Simulation summary

monoclinic Rh₃Zn₈ (C2/m, monoclinic) by DFT-r2SCAN -> energy above hull (E_hull) 48 meV atom⁻¹, atomization energy per atom 2.91 eV per atom, DOS at the Fermi level 0.36 per eV per atom, Sommerfeld parameter γ from the bare DOS at EF 9.5 mJ/(mol K²), ρ 9.29 g/cm^3
tetragonal Al₄CoRh₃ (P4/mmm, tetragonal) by DFT-r2SCAN -> energy above hull (E_hull) 2 meV atom⁻¹, atomization energy per atom 5.43 eV per atom, DOS at the Fermi level 0.23 per eV per atom, Sommerfeld parameter γ from the bare DOS at EF 4.40 mJ/(mol K²), ρ 7.73 g/cm^3
tetragonal HfMnNi₆ (P4/mmm, tetragonal) by DFT-r2SCAN -> energy above hull (E_hull) 42 meV atom⁻¹, atomization energy per atom 5.00 eV per atom, DOS at the Fermi level 0.53 per eV per atom, Sommerfeld parameter γ from the bare DOS at EF 10.08 mJ/(mol K²), ρ 10.17 g/cm^3, heat of formation with spin-orbit effects included -0.313 eV per atom
orthorhombic CLiMn (Fddd, orthorhombic) by DFT-r2SCAN -> energy above hull (E_hull) 68 meV atom⁻¹, atomization energy per atom 4.16 eV per atom, DOS at the Fermi level 0.41 per eV per atom, Sommerfeld parameter γ from the bare DOS at EF 2.88 mJ/(mol K²), ρ 4.06 g/cm^3